Q: What does r2SCAN meta-GGA give for NaZnP in P63/mmc?
A: The unit cell volume is 119.3 Å³ and the number of formula units Z is 2.

Task: estimate the PBE0 result for AsSeI in P21/c (remark: it relaxed far from the starting structure).
Answer: volume of the unit cell (12 atoms) 430.8 Å³ and volume per atom 35.90 Å³

Q: What does MS0 give for BeCd2SeTe2 in I-4m2?
A: The volume of the unit cell is 341.6 Å³, the number of atoms in the cell is 12 and the volume per atom is 28.46 Å³.

Task: estimate the r2SCAN meta-GGA result for Ta2ReGe in P4/nmm.
Answer: unit cell volume (8 atoms) 130.5 Å³ and volume per atom 16.31 Å³

Q: What does r²SCAN+rVV10 give for D019 Ni3In?
A: The volume of the unit cell is 100.1 Å³, the number of atoms in the cell is 8 and the volume per atom is 12.51 Å³.

Q: What does PET-MAD-S 1.6 (machine-learned potential) give for ScYGaN3 in C2/c?
A: The unit cell volume is 287.9 Å³ and the number of atoms in the cell is 24.

Task: estimate the rev-vdW-DF2 result for brownmillerite-type Ca2Fe2O5.
Answer: unit cell volume (Z = 4) 442.8 Å³ and volume per atom 12.30 Å³

Task: estimate the SevenNet-l3i5 (machine-learned potential) result for Fe2PtPdNi8 in Pm.
Answer: unit-cell volume (12 atoms) 140.6 Å³

Task: estimate the DFT-LDA result for Cd2Zn2S3Te in Pmmm.
Answer: unit-cell volume 155.3 Å³ and number of formula units Z 1

Task: estimate the r2SCAN meta-GGA result for SrPu2O8 in C2/m.
Answer: unit-cell volume (Z = 2) 375.5 Å³

Task: estimate the GGA-PBEsol result for ScZrFeCo in P4mm.
Answer: volume of the conventional unit cell 59.84 Å³ and number of atoms in the cell 4

Task: estimate the DFT-LDA result for In3Ga2As5 in R3m.
Answer: unit cell volume (hexagonal axes) 764.1 Å³ and number of atoms in the cell 30